First-principles data

Compound & Symmetry & Theory & Result \\
\hline
Ca$_{2}$AlTaO$_{6}$ & P2$_{1}$/c, no. 14 & evGW0 & calculated energy gap 7.0 eV \\
CF$_{4}$ & C2/c, no. 15 & r²SCAN+rVV10 & effective mass of electrons 0.67 m_e \\